Calculated properties

NiAlCrO₄ in P4₁22
functional: r2SCAN+U
unit-cell volume: 272.4 Å³
number of atoms in the cell: 28

Mg₂Sc₆O in Fm3̄m
functional: PBEsol
unit-cell volume (36 atoms): 728.6 Å³

In₂MgPb in P6₃/mmc
functional: PBEsol
unit cell volume: 222.1 Å³
number of formula units Z: 2

Co₂PdTa₄S₁₂ in C2/m
functional: r2SCAN+rVV10
unit-cell volume: 718.6 Å³
number of atoms in the cell: 38

NbWS3Se in C2/m
functional: GFN1-xTB (tight binding)
remark: doubtful: the cells may differ in a second way, such as a distortion that only some of them made, so their differences needn't come from the stated change
cell volume: 409.1 Å³
number of atoms in the cell: 24

beta-gallium mononitride
functional: PBE
unit cell volume: 94.14 Å³
number of formula units Z: 4

CsTlWO₄ in Pnma
functional: HSEsol
unit cell volume (28 atoms): 647.4 Å³
volume per atom: 23.12 Å³

Co4GePb in P-6m2
functional: SevenNet-0 (machine-learned potential)
unit cell volume: 80.23 Å³
number of formula units Z: 1